1. Ag2MgSnSe4 (I-4): r2SCAN+rVV10 dE_g/dP 25.3 meV/GPa, computed derivative of the band gap with respect to ln V -1.31 eV, computed dE_g^dir/d ln V -1.31 eV, inverse volume compressibility 51.7 GPa
2. W3MoS8 (P-6m2): r2SCAN+rVV10 dE_g/dP -32.1 meV/GPa, computed derivative of the band gap with respect to ln V 1.32 eV, computed dE_g^dir/d ln V -0.82 eV, inverse volume compressibility 41.2 GPa